DFT results

Task: estimate the DFT-PBEsol result for titanium niobium nitride (TiNb2N3) in P-6m2.
Answer: lowest Γ-point phonon frequency excluding acoustic modes (imaginary reported as negative) 166.5 1/cm

Q: What does DFT-r2SCAN give for hafnium zirconium nitride (HfZr3N4) in I4/mmm?
A: The lowest Γ-point phonon frequency excluding acoustic modes (imaginary reported as negative) is 122.8 1/cm.

Q: What does DFT-PBEsol give for Al3AsSb2 in I-4m2?
A: The lowest Γ-point phonon frequency excluding acoustic modes (imaginary reported as negative) is 59.89 1/cm, the average lattice thermal conductivity at 300 K is 27.60 W m⁻¹ K⁻¹, the lattice thermal conductivity perpendicular to the c axis at 300 K is 30.93 W m⁻¹ K⁻¹ and the isotopically pure lattice thermal conductivity κ_pure at 300 K, averaged over x, y and z is 28.08 W m⁻¹ K⁻¹.

Task: estimate the DFT-PBEsol result for cadmium zinc selenide (CdZnSe2) in P-4m2 (at 4 GPa).
Answer: lowest Γ-point phonon frequency excluding acoustic modes (imaginary reported as negative) 41.99 1/cm, average lattice thermal conductivity at 300 K 5.053 W m⁻¹ K⁻¹, lattice thermal conductivity perpendicular to the c axis at 300 K 5.284 W m⁻¹ K⁻¹, phonon thermal conductivity along the c-axis at 300 K 4.590 W m⁻¹ K⁻¹ and isotopically pure lattice thermal conductivity κ_pure at 300 K, averaged over x, y and z 5.148 W m⁻¹ K⁻¹

Task: estimate the PET-OMat-S (machine-learned potential) result for WPdSi in F-43m.
Answer: lowest Γ-point phonon frequency excluding acoustic modes (imaginary reported as negative) 159.5 1/cm

Q: What does PBE+D3(BJ) give for 3R-MoSSe?
A: The lowest Γ-point phonon frequency excluding acoustic modes (imaginary reported as negative) is 206.4 1/cm, the average high-frequency dielectric constant is 14.02 and the mean long-wavelength refractive index is 3.745.

Q: What does PET-OMat-S (machine-learned potential) give for intermetallic Ta3Ru2Al in P4/mmm?
A: The lowest Γ-point phonon frequency excluding acoustic modes (imaginary reported as negative) is 75.75 1/cm.

Q: What does DFT-r2SCAN give for NbTi3N4 in Cmmm?
A: The lowest Γ-point phonon frequency excluding acoustic modes (imaginary reported as negative) is 146.5 1/cm.